Computed values

r²SCAN+rVV10 run on monoclinic Li2SrThCl8 (P2/m, no. 10) finished: E_form = -2.42 eV per atom